Calculated properties

Q: What does HSE06 give for SnPo (space group F-43m)?
A: The cell volume is 388.5 Å³ and the number of atoms in the cell is 8.

Task: estimate the HSE06+D3 result for CH₄N₂Se (space group P2₁/c).
Answer: volume of the unit cell (Z = 4) 417.6 Å³